DFT results

FeNi2 in Immm / DFT-r2SCAN / unit cell volume 65.52 Å³ / number of formula units Z 2
YTi2N3 in I4/mmm / DFT-r2SCAN / unit cell volume 135.6 Å³ / number of atoms in the cell 12
Hf7C5Cl4 in P-3m1 / DFT-r2SCAN / unit cell volume (Z = 1) 257.9 Å³
NaGeP in R3m / DFT (LDA) / unit cell volume (hexagonal axes, 9 atoms) 188.1 Å³ / volume per atom 20.90 Å³
Ba2Sc2Sb2P in I4/mmm / r2SCAN+rVV10 / unit cell volume (Z = 2) 433.3 Å³
Ba6Al3InO12 in Amm2 / DFT-r2SCAN / unit cell volume 677.6 Å³ / number of formula units Z 2
W2CoNi in Pmm2 / DFT-PBEsol / unit cell volume 51.15 Å³ / number of atoms in the cell 4
Zn3S2Se in P3m1 / PBE+D3(BJ) / unit cell volume 123.8 Å³ / number of formula units Z 1 / volume per atom 20.63 Å³
RhIr2Al3 in P4/mmm / DFT-r2SCAN / unit cell volume 79.99 Å³ / number of formula units Z 1
Eu8Bi4H2O in I4/mmm / r2SCAN+rVV10 / unit cell volume 816.3 Å³ / number of formula units Z 2
Na2AgRuF8 in Cmmm / DFT-r2SCAN / unit cell volume 342.2 Å³ / number of formula units Z 2
InGa3Se4 in R3m / r2SCAN+rVV10 / unit cell volume (hexagonal axes) 1235 Å³ / number of formula units Z 6 / volume per atom 25.73 Å³
LiInO2 in Cmmm / PBEsol+D3(BJ) / unit cell volume 206.3 Å³ / number of atoms in the cell 16 / volume per atom 12.89 Å³
SbO(PO4) in P4/n / r2SCAN+rVV10 / unit cell volume 152.2 Å³ / number of formula units Z 2 / volume per atom 10.87 Å³
Cd5STe3Se in P1 / DFT-HSE06 / unit cell volume (10 atoms) 318.2 Å³
La3Y2Si5 in C2/c / DFT-r2SCAN / unit cell volume 1949 Å³ / number of formula units Z 8